r²SCAN run on 4H-zinc sulfide finished: volume of the unit cell (8 atoms) = 156.6 Å³
r²SCAN run on Nb3AsP2 (C2) finished: volume of the unit cell = 395.1 Å³, number of atoms in the cell = 24